DFT results

r2SCAN with HSE06's shift predicts that melt-quenched amorphous silicon-nitrogen (55 at.% Si and 45 at.% N, mass density 2.652 g cm⁻³) (remark: a learned potential made the glass; this method failed a lab check: refractive index) has a refractive index at 633 nm of 2.842.

r²SCAN predicts that Ti₃AlB₄ in #47 has a mean interband ε2 from 800 to 2500 nm of 33.

r²SCAN gives MoNi₆Zn in #25 an energy of formation of -0.1 eV per atom.

r²SCAN predicts that BaMg₂NiZn in #123 has a resistivity times mean free path along worst axis of 25.7 ×10⁻¹⁶ Ω m² and a spin polarisation of current of 19 %.

r2SCAN+rVV10 gives SiSO₄ in #4 a calculated band gap of 3.2 eV.

HSE06 predicts that Ag4RuO5 in P4/mbm has a net moment of 0.0 μB per atom.

r²SCAN gives the (10-12) surface of KNa2 in P63/mmc a surface energy of 0.2 J/m².

r2SCAN+rVV10 predicts that Ba2YScS5 in Cmc21 (remark: without LO-TO splitting) has a top optical phonon of 408 cm⁻¹.